DFT results

monoclinic VTi5C4 (C2/m, monoclinic) by DFT (r2SCAN) => real part ε1 of the complex permittivity for 633 nm light -1.4, imaginary relative permittivity (2nk) at 633 nm 17
VMo2Rh3 (Cmmm) by DFT (r2SCAN) => real part ε1 of the complex permittivity for 633 nm light -5.4, imaginary relative permittivity (2nk) at 633 nm 46
orthorhombic HfYGe4 (Amm2, orthorhombic) by DFT (r2SCAN) => real part ε1 of the complex permittivity for 633 nm light -0.65, imaginary relative permittivity (2nk) at 633 nm 20
orthorhombic Zn6Au6Sc (Immm, orthorhombic) by DFT (r2SCAN) => real part ε1 of the complex permittivity for 633 nm light -13, imaginary relative permittivity (2nk) at 633 nm 20
tetragonal Ir2NbTiCa (I-4m2, tetragonal) by DFT (r2SCAN) => real part ε1 of the complex permittivity for 633 nm light 5.3, imaginary relative permittivity (2nk) at 633 nm 14
tetragonal Ga3CuSr (I4mm, tetragonal) by DFT (r2SCAN) => real part ε1 of the complex permittivity for 633 nm light -15, imaginary relative permittivity (2nk) at 633 nm 18
orthorhombic Pd3Ge (Immm, orthorhombic) by DFT (r2SCAN) => real part ε1 of the complex permittivity for 633 nm light -8.5, imaginary relative permittivity (2nk) at 633 nm 13
tetragonal Sn3AlPt4Ca2 (P-4m2, tetragonal) by DFT (r2SCAN) => real part ε1 of the complex permittivity for 633 nm light -9.6, imaginary relative permittivity (2nk) at 633 nm 9.3